DFT results

[r2SCAN] Al₄Ti₃Zr₉ (P6̄m2, No. 187): net magnetic moment = 0.0 μB per atom
[r2SCAN] rock-salt InSe: net magnetic moment = 0.0 μB per atom
[r²SCAN+rVV10] zinc-blende LiF (F-43m): net magnetic moment = 0.0 μB per atom
[r2SCAN] tetragonal GaMn₂Pt: net magnetic moment = 0.0 μB per atom
[HSE06] As₂InO₈Y (I4̄m2, No. 119): net magnetic moment = 0.0 μB per atom
[r²SCAN+rVV10] Rb2TcNCl5 (Pnma): net magnetic moment = 0.0 μB per atom
[HSE06+D3] ScOBr (Pmmn): net magnetic moment = 0.0 μB per atom
[LAK] NaPZn (Pnma, No. 62): net magnetic moment = 0.0 μB per atom
[r2SCAN] BiS₃Sb (P2₁/m, No. 11): net magnetic moment = 0.0 μB per atom
[rev-vdW-DF2] In₂SSe₂ (R3m, No. 160): net magnetic moment = 0.0 μB per atom
[PBE] NaNi₂O₆Sc (P2₁/m, No. 11): net magnetic moment = 0.0 μB per atom
[r2SCAN] Se₃Tl₅ (I4/m, No. 87): net magnetic moment = 0.0 μB per atom
[r²SCAN+rVV10] Ba2CuO2Cl (P63mc): net magnetic moment = 0.0 μB per atom
[r²SCAN+U] Ba₃Fe₄O₁₂W (P312, No. 149): net magnetic moment = 0.0 μB per atom
[r2SCAN] Li3Pd2Bi2 (R3m): net magnetic moment = 0.0 μB per atom
[r²SCAN+U] FeO₅Sr₃ (Immm, No. 71) (remark: the magnetic order is undecided): net magnetic moment = 0.4 μB per atom
[r2SCAN] AlO₄V (C2/m, No. 12): net magnetic moment = 0.0 μB per atom
[HSE06] MgGa2SiN4 (I-42m): net magnetic moment = 0.0 μB per atom
[r²SCAN+rVV10] CsF₄La (P4mm, No. 99): net magnetic moment = 0.0 μB per atom
[r2SCAN] Ruddlesden–Popper O₇Sr₃Zr₂ (Cmc2₁, No. 36): net magnetic moment = 0.0 μB per atom
[PBEsol] LaNaO₂ (Pmmn, No. 59): net magnetic moment = 0.0 μB per atom
[r²SCANh] CsAs3O4Cl2 (C2): net magnetic moment = 0.0 μB per atom
[r²SCAN+rVV10] AuCsS₂ (P4/mbm, No. 127): net magnetic moment = 0.0 μB per atom
[r2SCAN] Ag₃Sn (I4/mmm, No. 139): net magnetic moment = 0.0 μB per atom